DFT results

| Crystal | Symmetry | Case | Functional | Remark | Result |
|---|---|---|---|---|---|
| CsHg₅Cl₁₁ | C2/m | - | r²SCAN+rVV10 | - | exfoliation energy per unit area 22.8 meV/Å^2; exfoliation energy per atom 90 meV atom⁻¹; monolayer ionization energy 7.55 eV |
| ZnAl₂GeO₆ | R3 | - | QSGW | - | calculated E_g (direct) 7.464 eV |
| CuBS₂ | P2₁ | electron carriers | r²SCAN + SOC | The undoped crystal's own electrons and holes change the coefficient by 10 μV/K or more up to 10¹⁸ per cm³ at 900 K, and the second set's often at heavier doping and lower temperature too. Those values hang on the gap, and on giving electrons and holes the same relaxation time. r2SCAN usually makes a gap too narrow. HSE06 gives these bands a gap of 1.96 eV | peak τ-scaled power factor σS²/τ at 300 K 14 ×10¹⁰ W/(m K² s); peak τ-scaled power factor σS²/τ at 600 K 31 ×10¹⁰ W/(m K² s); peak τ-scaled power factor σS²/τ at 900 K 43 ×10¹⁰ W/(m K² s) |
| KAsBrF₃ | P-1 | - | r2SCAN meta-GGA | - | energy separation ΔE to the next valence band 0.12 eV |
| Sr₂Co₁₂P₇ | P-6 | - | r2SCAN meta-GGA | - | saturation magnetic polarisation J_s 0.36 T; spin polarization at the Fermi level 25 % |
| AgInTe₂ | Pna2₁ | - | r²SCAN + SOC | The undoped crystal's own electrons and holes change the coefficient by 10 μV/K or more up to 10¹⁸ per cm³ at 600 K and up to 10¹⁹ at 900 K, and the second set's often at heavier doping and lower temperature too. Those values, of which some even have their sign reversed, hang on the gap, and on giving electrons and holes the same relaxation time. r2SCAN usually makes a gap too narrow. HSE06 gives these bands a gap of 0.85 eV | S_undoped(300 K) -629 μV K⁻¹; S_undoped(600 K) -325 μV K⁻¹; S_undoped(900 K) -217 μV K⁻¹ |
| BaCa₆O(AsO₄)₄ | R-3m | - | r2SCAN meta-GGA | - | strongest IR peak position 809 cm⁻¹; intensity of the strongest IR band 2312 km/mol; IR intensity summed over all modes 15329 km/mol; highest polar LO phonon frequency 920 cm⁻¹ |
| Pd2CuSn4 | C2/m | - | DFT (PBEsol) | - | lattice parameter a 7.423 Å; cell length b 4.284 Å; c 9.339 Å; ρ_calc 8.713 g/cm³; mean NN distance 2.656 Å; Cu–neighbour distance averaged over the 8 closest atoms 2.716 Å |
| CuNiV₄O₁₂ | C2 | - | r²SCAN+U | - | formation enthalpy -2.04 eV per atom |
| IrSbS | Pbca | 121Sb Mössbauer spectrum | r2SCAN meta-GGA | - | isomeric shift of Sb referred to InSb 0.50 mm/s; signed quadrupole coupling constant (QCC) of Sb -17.55 mm/s; principal component of the electric field gradient at the antimony site 40.0 ×10²¹ V/m²; asymmetry parameter of the electric field gradient at Sb 0.11 |
| Ce₄NbO₁₀ | R-3m | - | HSE06 hybrid DFT | - | calculated single-spin-channel band gap 3.04 eV |
| Pu2I2Cl3 | C2/m | - | r²SCAN+rVV10 shifted to the HSE06 gap | - | calculated absorption onset relative to the band gap 0.00 eV |